Computed values

orthorhombic Y₂Ir₂Cu in Immm by DFT-r2SCAN → compression modulus 131 GPa
Rh4PdIn5 in P4/mmm by DFT-r2SCAN → bulk resistivity times mean free path along the axis where the product is largest 16.6 ×10⁻¹⁶ Ω m²